## InSn (P4/mmm)
HSE06 results
N(E) within ~0.2 eV of E$_{F}$: 0.439 states/eV per atom
Fermi-surface average of v$_{F}$: 12.19 10⁵ m/s